When monoclinic Ta4BTe5 (C2/m) is calculated with DFT (r2SCAN), the stiffness coefficient c11 is 78.1 GPa, the stiffness coefficient c12 is 12.6 GPa, the stiffness coefficient c13 is 25.4 GPa, the stiffness coefficient c22 is 155 GPa, the stiffness coefficient c23 is 43.8 GPa and the stiffness coefficient c33 is 137 GPa.
When AlVO3 (R3c) (transition: Curie) is calculated with HSE06 fit to orders, Monte Carlo, the TC (HSE06, energy mapping) is 44 K.
When PtRhO4 (I41md) is calculated with DFT (r2SCAN), the calculated band gap Eg is 0.0 eV.
When the (100) surface of stannite Ag2CdGeSe4 (I-42m) (5.9 Å film) is calculated with DFT (LDA) (remark: doubtful: it includes the strain energy of another functional's geometry), the specific surface energy is 0.6 J/m².
When monolayer PtSe2 on Pt(110) is calculated with r2SCAN+rVV10, the unrelaxed work of adhesion is 1.77 J/m², the monolayer–substrate separation is 2.17 Å, the WF of the contact is 5.39 eV and the change in E_vac after adding the 2D layer is -0.294 eV.
When MnGaB (Cmmm) is calculated with DFT (r2SCAN), the K0 is 124 GPa.
When hexagonal Ba3Mg3In2Ga (P-62m) is calculated with DFT (PBEsol), the average DOS within approximately ±0.2 eV of the Fermi level is 0.850 states/eV per atom.
When trigonal Rb2LiIrI6 (P-3m1) is calculated with DFT (r2SCAN), the calculated density is 4.773 g/cm³, the average nearest-neighbor distance ⟨dNN⟩ is 2.951 Å, the length of lattice vector a is 8.009 Å, the cell length c is 7.088 Å and the mean interatomic distance between iodine and its 2 nearest neighbouring atoms is 2.826 Å.
When orthorhombic ZnBeS2 (Pna21) is calculated with DFT (r2SCAN), the centre of the most intense infrared absorption band is 526 cm-1, the integrated molar absorption coefficient of the strongest IR band is 352 km/mol, the sum of IR intensities is 1743 km/mol and the largest ωLO among the polar modes is 605 cm-1.
When AgAl3 (Pmmm) is calculated with PET-OMAD-S (machine-learned potential) (remark: without LO-TO splitting), the highest Γ-point phonon frequency is 291 cm-1.
When Rb2YUSe4 (P2/m) is calculated with hybrid DFT (HSE06), the calculated smallest direct band-gap energy Eg,dir is 0.94 eV.
We ran DFT (r2SCAN) on orthorhombic Cu2MnCr3S8 (Pmna) and found that its total magnetic moment per atom is 0.8 μ_B/atom.
We ran r2SCAN+rVV10 on Cmc21 Si2N2O(110) on P63mc AlN(11-20) and found that its work of interfacial separation is 3.41 J/m², its shortest film–substrate distance is 1.72 Å and its interface dipole is 0.287 eV.
When an interstitial Li atom (Li_i) in alpha-quartz-type aluminium phosphate is calculated with r2SCAN with HSE06 band edges (remark: further charges may be stable), the number of unpaired electrons per defect of charge +1 is 0.00 and the number of unpaired electrons per defect of charge 0 is 1.
We ran optB88-vdW on Ba2Sb (I4/mmm) (-1% uniaxial strain along [110]) (remark: doubtful) and found that its average DOS within approximately ±0.2 eV of the Fermi level is 0.616 states/eV per atom.
When orthorhombic Y2CoO5 (Pnma) is calculated with r2SCAN+U, the orbital-resolved DOS at EF for Y 4d (eV⁻¹ per Y atom) is 0.008, the orbital-resolved DOS at EF for Co 3d (eV⁻¹ per Co atom) is 0.16 and the orbital-resolved DOS at EF for O 2p (eV⁻¹ per O atom) is 0.14.
When BaNiPu2N4 (Cmcm) is calculated with DFT (r2SCAN), the plasma energy is 1.08 eV, the root-mean-square Fermi velocity is 1.41 ×10⁵ m/s, the ρ0 × λ is 65.7 ×10⁻¹⁶ Ω m², the minimum unscreened plasma frequency is 0.44 eV, the maximum Drude plasma frequency is 1.58 eV and the electrical resistivity times electron mean free path (ρ·λ) for transport along the best axis is 32.9 ×10⁻¹⁶ Ω m².
When tetragonal VIr (+1.8% shear strain between [110] and [001]) is calculated with DFT (r2SCAN), the average DOS within approximately ±0.2 eV of the Fermi level is 1.033 states/eV per atom, the average Fermi velocity is 4.562 10⁵ m/s, the strain energy is 2.240 meV/atom and the tangential stress is 2.891 GPa.
When tetragonal Ca5Pt2In (I4/mcm) is calculated with DFT (r2SCAN), the number of 5d electrons per platinum atom in filled states is 9.5, the occupied Pt 5d band centre relative to EF is -3.03 eV, the number of 5s electrons per indium atom in filled states is 1.7, the occupied In 5s band centre relative to EF is -5.22 eV, the number of 5p electrons per indium atom in filled states is 3.6 and the occupied In 5p band centre relative to EF is -1.00 eV.
We ran DFT (r2SCAN) on Mg3Pd12Sn (P4/mmm) and found that its unscreened plasma energy of the conduction electrons is 3.98 eV, its minimum Drude plasma frequency over polarization directions is 3.48 eV, its Q_LSP (−ε′/ε″) at 633 nm is 0.29, its solar absorptance of an opaque sample is 34 %, its daylight transmittance of a 10 nm film is 22 % and its hyperbolic spectral bandwidth Δ(ħω) is 0.00 eV.
We ran band alignment in G0W0 (on r2SCAN's bands) on the (0001) surface of rhombohedral AlSbO3 (R-3) and found that its surface G₀W₀ ionization energy (IE) of the lowest-energy facet is 6.58 eV and its depth of the G0W0 quasiparticle conduction band edge below the vacuum level is 1.59 eV.
When monoclinic C6H4PbS2 (P21/c) is calculated with r2SCAN+rVV10, the hole effective mass along a direction 4° from [10−1] is 0.76 mₑ, the hole effective mass along b is 1.1 mₑ and the hole effective mass at 26° from the normal to the bc plane is 3.2 mₑ.
We ran DFT (r2SCAN) on orthorhombic BaInSn3 (Cmcm) and found that its orbital-resolved DOS at EF for Ba 5d (eV⁻¹ per Ba atom) is 0.28, its orbital-resolved DOS at EF for In 5s (eV⁻¹ per In atom) is 0.038, its orbital-resolved DOS at EF for In 5p (eV⁻¹ per In atom) is 0.16, its orbital-resolved DOS at EF for Sn 5s (eV⁻¹ per Sn atom) is 0.071 and its orbital-resolved DOS at EF for Sn 5p (eV⁻¹ per Sn atom) is 0.37.
We ran DFT (r2SCAN) on orthorhombic Nb2Co5Ir (Amm2) and found that its shear modulus G is 101 GPa, its modulus of elasticity in tension is 262 GPa, its Poisson's coefficient ν is 0.29, its calculated density is 11 g/cm³, its inverse volume compressibility is 206 GPa and its universal anisotropy is 0.12.